Calculated properties

Calculations on Ni3Ta in R-3m, rhombohedral with r2SCAN+rVV10 yield a unit cell volume (hexagonal axes, Z = 9) of 428.7 Å³.
Calculations on RbS in Cmce, orthorhombic with r2SCAN+rVV10 yield a unit cell volume (16 atoms) of 566.7 Å³.
Calculations on Ce4Mn4SiGe3 in I4mm with r²SCAN yield a cell volume V of 457.3 Å³, a number of formula units Z of 2 and a volume per atom of 19.06 Å³.
With r²SCAN, we obtain for Fe8Al2Si in C2/m a cell volume of 263.6 Å³ and a number of formula units Z of 2.
Calculations on HoP2Rh2 in P4/nmm, tetragonal with r²SCAN yield a conventional cell volume (10 atoms) of 157.5 Å³ and a volume per atom of 15.75 Å³.
Calculations on velikite (Cu2HgS4Sn) with r2SCAN-L yield a cell volume V (Z = 2) of 346.0 Å³ and a volume per atom of 21.62 Å³.
With PET-OMat-S (machine-learned potential), we obtain for CrPdFe4 in F-43m a volume of the unit cell (Z = 4) of 300.3 Å³ and a volume per atom of 12.51 Å³.
Calculations on CdMg2SeTe3Zn in Amm2, orthorhombic with PET-MAD-S 1.6 (machine-learned potential) yield a volume of the conventional unit cell (16 atoms) of 495.3 Å³.
With r²SCAN, we obtain for AsNiZn in F-43m, cubic a volume of the conventional unit cell of 177.0 Å³ and a number of atoms in the cell of 12.
Calculations on CaO12Zn7 in Im-3, cubic with optPBE-vdW yield a volume of the conventional unit cell (40 atoms) of 432.5 Å³ and a volume per atom of 10.81 Å³.
With rigid-ion Morse (force field), we obtain for CaO10SrTi4 in P1, triclinic a conventional cell volume (16 atoms) of 209.6 Å³.
Calculations on AsGeSe in Pnna, orthorhombic with r2SCAN+D3(BJ) yield a volume of the unit cell of 615.1 Å³, a number of formula units Z of 8 and a volume per atom of 25.63 Å³.
With r²SCAN, we obtain for HgMg7O64Zn56 in Cm, monoclinic a cell volume of 3041 Å³, a number of atoms in the cell of 256 and a volume per atom of 11.88 Å³.
With HSE06, we obtain for Cu2MgS2Se2Si in Fmm2, orthorhombic a unit-cell volume of 655.6 Å³ and a number of formula units Z of 4.
With LDA, we obtain for SnGeS2 in Pmn21 a unit cell volume (8 atoms) of 168.8 Å³.
With r2SCAN+rVV10, we obtain for CoSb2Sr2 in I-42d, tetragonal a conventional cell volume (20 atoms) of 605.8 Å³.
Calculations on GaSe4Zr2 in P2/m, monoclinic with r²SCAN yield a cell volume V of 187.3 Å³, a number of formula units Z of 1 and a volume per atom of 26.75 Å³.
With GGA-PBEsol, we obtain for Fe4Ge3Si3 in C222, orthorhombic a unit cell volume of 498.5 Å³ and a number of formula units Z of 4.
With r²SCAN, we obtain for Pt8V in I4/mmm, tetragonal a unit cell volume of 269.5 Å³ and a number of atoms in the cell of 18.
Calculations on ClF2Ga in P-1, triclinic with HSE06+D3 yield a unit cell volume of 570.2 Å³ and a number of atoms in the cell of 32.
With r2SCAN+rVV10, we obtain for GeN4H10F6 in P21/c a cell volume of 323.8 Å³ and a number of formula units Z of 2.
Calculations on Li2Rb2SSe in P4mm, tetragonal with r2SCAN+rVV10 yield a volume of the conventional unit cell of 147.1 Å³ and a number of formula units Z of 1.
With r²SCAN, we obtain for AsInTeZn in R3m, rhombohedral a volume of the unit cell (hexagonal axes) of 343.1 Å³ and a number of formula units Z of 3.
With MACE-MPA-0 (machine-learned potential), we obtain for NbO4Sr2 in I4/mmm, tetragonal a unit cell volume (Z = 2) of 210.0 Å³.